DFT results

At the r2SCAN with HSE06 band edges level, N on S's site in Sr2Bi2O2S3 [C2/m] (site 4i at 0.37 0 0.29, in the growth that favours it most) shows a defect formation energy at mid-gap of 3.22 eV.
According to r²SCAN, MnPt15Zn4 [P4/mmm] has a DOS(EF) (with SOC) of 0.87 per eV per atom and a cohesive energy with SOC of 4.69 eV/atom.
At the r2SCAN+rVV10 level, Cs2OsCl6 [Fm-3m] shows a volume magnetization μ0M of 0.090 T.
According to r²SCAN, Co5Al [P-62m] has a maximum local magnetic moment of 1.85 μ_B, a volume magnetization μ0M of 1.48 T, a spin polarization ratio at the Fermi energy (absolute value) of 47 % and an energy of the lowest non-ferromagnetic order relative to the ferromagnetic state of 102 meV per magnetic atom.
At the r²SCAN level, K2Cr3O10 [P21/c] shows a me* (DOS) of 15 m_e, an effective density of states in the conduction band at room temperature of 1.5e+21 per cm³, a splitting between the lowest and second-lowest conduction bands of 0.00 eV, an effective hole mass of 44 m_e, a density-of-states mass md* for holes of 22 m_e and an effective density of states at the valence band edge at room temperature of 2.5e+21 per cm³.
According to r²SCAN, CdZnO2 [P3m1] has a phonon free energy at 50 K of 52 meV atom⁻¹, a phonon free energy at 100 K of 49 meV atom⁻¹, a phonon free energy at 200 K of 34 meV atom⁻¹, a phonon free energy at 298 K of 12 meV atom⁻¹, a phonon free energy at 600 K of -97 meV atom⁻¹ and a phonon free energy at 1000 K of -298 meV atom⁻¹.
At the HSE06 level, PuHfCl6 [C2/m] shows a calculated spin-resolved band gap (one channel) of 5.32 eV.
At the PBEsol level, La3Al [I4/mmm] (remark: doubtful) shows a phonon contribution to the basal-plane electrical resistivity at room temperature of 87.74 micro-ohm cm, a 300 K lattice-scattering resistivity along c of 105.5 micro-ohm cm, a λ of 1.757 and an electronic mean free path at room temperature of 1.314 nm. In the lab, La0.75Al0.25 (alloy, amorphous) shows an electron–phonon coupling constant of 0.96 (from thermopower enhancement, melt-spun).
At the r²SCAN level, Al3PO7 [R3m] shows a unit-cell edge length a of 7.700 angstrom, a length of lattice vector c of 6.509 angstrom, a density ρ of 3.337 g/cm3 and a mean distance to the closest neighbouring atom of 1.674 angstrom.
According to r²SCAN, Ba3Sr4Mg2 [C2/m] has a volume scaling exponent of the magnetic moment of 0.79 and a hydrostatic bulk modulus of 12.1 GPa.
According to PBEsol, Ca2RhNiZn [Imm2] has a lowest zone-centre optic mode frequency (negative when imaginary) of 111.4 cm-1.
According to r2SCAN+rVV10, PtSe2F [P-1] has an effective mass of electrons of 0.41 m_e.
At the r2SCAN+U level, MgMnGe2O6 [C2/c] (at 600 K) shows a cubic-to-harmonic force ratio in percent at classical thermal displacements of 22, a four-phonon percentage of the total scattering rate of heat-carrying phonons of 9 and a coherences' conductivity κC as a percentage of total lattice thermal conductivity of 17.
According to r²SCAN, MgAgGa6 [Cmmm] has an ε1 at 633 nm of -46 and an ε″(633 nm) of 19.
According to PBEsol, Pd6CoNi2Sn3 [C2/m] has a formation enthalpy of -0.35 eV/atom.
According to PBEsol, TaV2W3(101) surface [P4/mmm] (11.8 Å thick) has an E_surf of 3.39 J/m².